Calculated properties

Within r²SCAN, Au2DySi2 (I4/mmm) is found to have a superconducting temperature at other mu star without 4f moments (0.10) of 0.52 K and a superconducting temperature at other mu star without 4f moments (0.16) of 0.00 K.